DFT results

compound & space group & functional & remark & result \\
\hline
KLaF$_4$ & P4/mmm, no. 123 & r2SCANh & - & unit cell volume (Z = 1) 102.4 Å³ \\
NbAu$_2$Ag & P4/mmm, no. 123 & DFT (LDA) & - & unit cell volume (Z = 1) 65.93 Å³ \\
D022 HfAl3 & I4/mmm & DFT-r2SCAN & - & unit cell volume 136.2 Å³; number of formula units Z 2 \\
MgScRhSn & F-43m & PET-OMAD-S (machine-learned potential) & - & unit cell volume (16 atoms) 288.6 Å³ \\
NaBiS2 & P4/mmm & DFT-PBE & - & unit cell volume (Z = 1) 93.13 Å³; volume per atom 23.28 Å³ \\
TiIrGe & P-6m2, no. 187 & TPSS & - & unit cell volume 44.97 Å³; number of formula units Z 1 \\
LiBaCl$_3$ & Imma, no. 74 & DFT-r2SCAN & - & unit cell volume (20 atoms) 477.0 Å³ \\
Y$_5$Zn$_2$Bi & I4/mcm, no. 140 & DFT-r2SCAN & - & unit cell volume (32 atoms) 859.2 Å³ \\
BeZnTeSe & P1, no. 1 & DFT-PBEsol & doubtful: it relaxed to a cell whose proportions differ from the given one's by over 8% & unit cell volume 266.4 Å³; number of atoms in the cell 12 \\
NiAgIn & F-43m, no. 216 & WC & - & unit cell volume (12 atoms) 215.0 Å³ \\
Ba$_5$Bi$_2$OS & P4/mmm, no. 123 & r2SCAN+rVV10 & - & unit cell volume (9 atoms) 331.7 Å³; volume per atom 36.86 Å³ \\
LaAlF6 & R-3m & DFT-r2SCAN & - & unit cell volume (hexagonal axes, Z = 3) 276.5 Å³; volume per atom 11.52 Å³ \\
VP & P-6m2, no. 187 & DFT-PBEsol & - & unit cell volume (2 atoms) 25.82 Å³ \\
BaSrO$_4$ & Cmmm, no. 65 & PBEsol+D3 & - & unit cell volume 178.7 Å³; number of formula units Z 2 \\
rock-salt PbSe & Fm-3m & GFN1-xTB (tight binding) & - & unit cell volume 208.0 Å³; number of formula units Z 4 \\
Mg$_3$WN$_3$ & Cmcm, no. 63 & DFT-r2SCAN & - & unit cell volume 321.4 Å³; number of atoms in the cell 28; volume per atom 11.48 Å³ \\
CrTaC$_2$ & P4/mmm, no. 123 & DFT-PBEsol & - & unit cell volume 40.08 Å³; number of atoms in the cell 4 \\
In$_2$AlSbAs$_2$ & Cm, no. 8 & DFT-r2SCAN & - & unit cell volume (12 atoms) 341.9 Å³ \\
Sm$_3$Mg$_2$Al & P-3m1, no. 164 & DFT-r2SCAN & - & unit cell volume (6 atoms) 162.4 Å³ \\
YGaN$_2$ & R-3m, no. 166 & DFT-PBEsol & - & unit cell volume (hexagonal axes) 141.7 Å³; number of atoms in the cell 12 \\
Pb$_3$CdSeTe$_3$ & Amm2, no. 38 & PET-MAD-S 1.6 (machine-learned potential) & - & unit cell volume 538.0 Å³; number of formula units Z 2; volume per atom 33.63 Å³ \\
InGa$_5$P$_6$ & P3m1, no. 156 & DFT-PBEsol & - & unit cell volume 251.3 Å³; number of atoms in the cell 12 \\
LiGaCr4O8 & F-43m & r2SCAN+U & - & unit cell volume (56 atoms) 563.4 Å³ \\
Ta$_4$Ni$_{20}$Po$_3$TeSe$_4$ & Amm2, no. 38 & r2SCAN+rVV10 & - & unit cell volume (64 atoms) 1023 Å³ \\
Ti$_3$Ir$_2$PdZnIn$_2$ & Amm2, no. 38 & PET-MAD-S 1.6 (machine-learned potential) & - & unit cell volume (18 atoms) 296.2 Å³ \\
Au4Li & R-3m & RPBE & - & unit cell volume (hexagonal axes, Z = 3) 268.4 Å³ \\
Ba$_2$Lu$_3$F$_{13}$ & C2/m, no. 12 & DFT-PBE & - & unit cell volume 536.4 Å³; number of formula units Z 2; volume per atom 14.90 Å³ \\
Al2Cu & P4/mmm & DFT-PBE & - & unit cell volume (3 atoms) 48.83 Å³ \\
ZrSnSe$_2$Te$_2$ & P3m1, no. 156 & rVV10 & - & unit cell volume (6 atoms) 177.9 Å³ \\
CrGe & P6/mmm & DFT-r2SCAN & - & unit cell volume (6 atoms) 89.11 Å³; volume per atom 14.85 Å³ \\
AgLiNb$_2$O$_6$ & R3, no. 146 & SevenNet-0 (machine-learned potential) & - & unit cell volume (hexagonal axes, 30 atoms) 366.7 Å³; volume per atom 12.22 Å³ \\
full-Heusler HfCo$_2$Sn & - & DFT-PBEsol & - & unit cell volume 234.7 Å³; number of formula units Z 4 \\